Calculated properties

We ran DFT (r2SCAN) on Y3Mg3Au2Zn (space group P-62m) and found that its density of states at the Fermi energy is 0.68 per eV per atom. We ran DFT (r2SCAN) on BaIn2Rh2 (space group #70) and found that its density of states at the Fermi energy is 0.10 per eV per atom. When Rb3InNp3S8 (space group R-3m) is calculated with r2SCAN+rVV10, the density of states at the Fermi energy is 0.21 per eV per atom. When Al3MoNb12 (space group #47) is calculated with DFT (r2SCAN), the density of states at the Fermi energy is 0.95 per eV per atom.